First-principles data

## rock-salt magnesium monoxide, Ti–vacancy defect pair (Ti_Mg–V_O)
PBE0 results
remark: Ti_Mg–v_O(+4) may not be converged
E_bind (Ti_Mg²⁺ + V_O²⁺ → (Ti_Mg-V_O)⁴⁺, energy released on pairing): -1.92 eV

## beta-trisilicon tetranitride, O–O defect pair (Oᵢ–Oᵢ)
HSE06 results
remark: O_i–O_i can rearrange into a lower defect; the host may rearrange around O_i(-2)
E_bind (Oᵢ²⁻ + Oᵢ⁰ → (Oᵢ-Oᵢ)²⁻, energy released on pairing): 1.75 eV

## baddeleyite (zirconium(IV) oxide), Ge–Y defect pair (Ge_Zr–Y_Zr)
PBE0 results
E_bind (Ge_Zr¹⁺ + Y_Zr¹⁻ → (Ge_Zr-Y_Zr)⁰, energy released on pairing): 0.62 eV
E_bind (Ge_Zr⁰ + Y_Zr¹⁻ → (Ge_Zr-Y_Zr)¹⁻, energy released on pairing): 0.30 eV
E_bind (Ge_Zr²⁻ + Y_Zr¹⁻ → (Ge_Zr-Y_Zr)³⁻, energy released on pairing): -0.22 eV

## C-type yttrium sesquioxide, Si–Si defect pair (Si_Y–Si_Y)
r2SCAN results
remark: the host may rearrange around Si_Y–Si_Y(-2)
E_bind (Si_Y¹⁻ + Si_Y¹⁻ → (Si_Y-Si_Y)²⁻, energy released on pairing): 0.50 eV

## C (space group Fd-3m), S on C's site next to interstitial C
r2SCAN results
remark: the host may rearrange around S_C–C_i(-1)
E_bind (S_C⁰ + Cᵢ¹⁻ → (S_C-Cᵢ)¹⁻, energy released on pairing): 5.57 eV

## wurtzite AlN (space group P63mc), O on N's site next to interstitial N
r2SCAN results
remark: O_N–N_i(+2) is lower with its parts further apart; the host may rearrange around O_N–N_i(+2)
E_bind (O_N¹⁺ + Nᵢ¹⁺ → (O_N-Nᵢ)²⁺, energy released on pairing): -1.21 eV

## ferroelectric orthorhombic hafnium(IV) oxide, Al–Sr defect pair (Al_Hf–Sr_Hf)
r2SCAN results
remark: the host may rearrange around Al_Hf–Sr_Hf(0)
E_bind (Al_Hf⁰ + Sr_Hf⁰ → (Al_Hf-Sr_Hf)⁰, energy released on pairing): 1.27 eV

## hafnon (hafnium(IV) silicate), La–Y defect pair (La_Hf–Y_Hf)
r2SCAN results
E_bind (La_Hf¹⁺ + Y_Hf¹⁻ → (La_Hf-Y_Hf)⁰, energy released on pairing): 0.27 eV
E_bind (La_Hf⁰ + Y_Hf¹⁻ → (La_Hf-Y_Hf)¹⁻, energy released on pairing): 0.06 eV
E_bind (La_Hf¹⁻ + Y_Hf¹⁻ → (La_Hf-Y_Hf)²⁻, energy released on pairing): -0.31 eV

## α-quartz SiO2 (space group P3221), Zr on Si's site next to a vacancy of O
PBE0 results
E_bind (Zr_Si⁰ + V_O⁰ → (Zr_Si-V_O)⁰, energy released on pairing): 0.06 eV
E_bind (Zr_Si¹⁻ + V_O⁰ → (Zr_Si-V_O)¹⁻, energy released on pairing): 0.80 eV

## calcium difluoride (space group Fm3̄m, cubic), Y–vacancy defect pair (Y_Ca–V_Ca)
HSE06 results
remark: the host may rearrange around Y_Ca(-1)
E_bind (EF at the CBM, energy released on pairing): -0.24 eV

## wurtzite gallium mononitride, Fe–Zn defect pair (Fe_Ga–Zn_Ga)
HSE06 results
E_bind (EF at the VBM, energy released on pairing): 0.36 eV
E_bind (EF at midgap, energy released on pairing): 0.04 eV
E_bind (EF at the CBM, energy released on pairing): -0.41 eV
E_bind (neutral defects, energy released on pairing): 0.36 eV

## indium gallium zinc oxide (space group P2/m, monoclinic), Al–vacancy defect pair (Al_Zn–V_O), ordered alloy
PBE0 results
E_bind (Al_Zn¹⁺ + V_O²⁺ → (Al_Zn-V_O)³⁺, energy released on pairing): -0.85 eV
E_bind (Al_Zn¹⁺ + V_O⁰ → (Al_Zn-V_O)¹⁺, energy released on pairing): -0.42 eV

## zinc-blende ZnTe, Cl–vacancy defect pair (Cl_Te–V_Zn)
HSE06 results
E_bind (EF at the VBM, energy released on pairing): 0.71 eV
E_bind (EF at midgap, energy released on pairing): 1.19 eV
E_bind (neutral defects, energy released on pairing): 2.88 eV

## β-gallium sesquioxide, Ti–vacancy defect pair (Ti_Ga–V_Ga)
HSE06 results
remark: v_Ga can rearrange into a lower defect
E_bind (EF at the CBM, energy released on pairing): 1.00 eV
E_bind (neutral defects, energy released on pairing): 2.99 eV

## sinoite (disilicon dinitride oxide), F–vacancy defect pair (F_O–V_Si)
HSE06 results
remark: the host may rearrange around F_O–v_Si(0); the host may rearrange around F_O(0); v_Si can rearrange into a lower defect
E_bind (neutral defects, energy released on pairing): 5.50 eV

## ordered Hf₀.₅Zr₀.₅O₂ (space group Pc, monoclinic), La–Si defect pair (La_Zr–Si_Hf), ordered alloy
HSE06 results
remark: the host may rearrange around La_Zr–Si_Hf(+2); the host may rearrange around La_Zr(+2)
E_bind (Fermi level at the host's own trapped hole's level, energy released on pairing): 0.66 eV

## 2H-tungsten(IV) selenide (space group P6₃/mmc, hexagonal), Cl–H defect pair (Cl_Se–Hᵢ)
HSE06 results
E_bind (Cl_Se¹⁺ + Hᵢ¹⁺ → (Cl_Se-Hᵢ)²⁺, energy released on pairing): -0.48 eV
E_bind (Cl_Se¹⁺ + Hᵢ⁰ → (Cl_Se-Hᵢ)¹⁺, energy released on pairing): 0.14 eV
E_bind (Cl_Se⁰ + Hᵢ⁰ → (Cl_Se-Hᵢ)⁰, energy released on pairing): 0.82 eV
E_bind (Cl_Se⁰ + Hᵢ⁰ + e⁻ → (Cl_Se-Hᵢ)¹⁻, energy released on pairing): 0.96 eV

## zinc-blende Si₀.₅Ge₀.₅ (space group F4̄3m, cubic), F–O defect pair (Fᵢ–Oᵢ), ordered alloy
HSE06 results
remark: F_i can rearrange into a lower defect
E_bind (EF at midgap, energy released on pairing): 0.60 eV
E_bind (EF at the CBM, energy released on pairing): 0.60 eV
E_bind (neutral defects, energy released on pairing): 0.80 eV

## wurtzite zinc monoxide (space group P6₃mc, hexagonal), Li–N defect pair (Li_Zn–N_O)
PBE0 results
remark: Li_Zn probably holds its hole too weakly here
E_bind (Li_Zn¹⁻ + N_O⁰ → (Li_Zn-N_O)¹⁻, energy released on pairing): 0.29 eV

## cubic gallium monoarsenide, Ga–In defect pair (Ga_As–In_Ga)
r2SCAN results
E_bind (Ga_As¹⁺ + In_Ga⁰ → (Ga_As-In_Ga)¹⁺, energy released on pairing): 0.10 eV
E_bind (Ga_As⁰ + In_Ga⁰ → (Ga_As-In_Ga)⁰, energy released on pairing): 0.11 eV
E_bind (Ga_As¹⁻ + In_Ga⁰ → (Ga_As-In_Ga)¹⁻, energy released on pairing): 0.07 eV
E_bind (Ga_As²⁻ + In_Ga⁰ → (Ga_As-In_Ga)²⁻, energy released on pairing): -0.12 eV

## α-aluminum(III) oxide, C–Cu defect pair (C_O–Cuᵢ)
HSE06 results
remark: the host may rearrange around C_O–Cu_i(+3); a level of C_O–Cu_i may be missing
E_bind (C_O²⁺ + Cuᵢ¹⁺ → (C_O-Cuᵢ)³⁺, energy released on pairing): 0.91 eV

## Cu2O (space group Pn-3m), Zn on Cu's site next to Zn on Cu's site
r2SCAN results
remark: the host may rearrange around Zn_Cu–Zn_Cu(-1)
E_bind (Zn_Cu¹⁻ + Zn_Cu⁰ → (Zn_Cu-Zn_Cu)¹⁻, energy released on pairing): 0.91 eV

## hexagonal boron nitride, vacancy–H defect pair (V_N–Hᵢ)
HSE06 results
E_bind (EF at the VBM, energy released on pairing): -0.04 eV
E_bind (EF at midgap, energy released on pairing): 2.80 eV
E_bind (EF at the CBM, energy released on pairing): 0.51 eV
E_bind (neutral defects, energy released on pairing): 4.22 eV

## zinc-blende aluminium arsenide, Si–Te defect pair (Si_Al–Te_As)
HSE06 results
E_bind (Si_Al¹⁺ + Te_As¹⁺ → (Si_Al-Te_As)²⁺, energy released on pairing): -0.57 eV
E_bind (Si_Al¹⁺ + Te_As¹⁺ + 2 e⁻ → (Si_Al-Te_As)⁰, energy released on pairing): 1.02 eV